{"formula": "La2SbS5Br", "sg": "Pnma, #62", "xc": "r2SCAN shifted to the HSE06 gap", "n (E ∥ a, λ = 589 nm)": 2.77, "refractive index at 589 nm for light polarized along b": 4.59, "refractive index along the c axis at 589 nm": 2.72}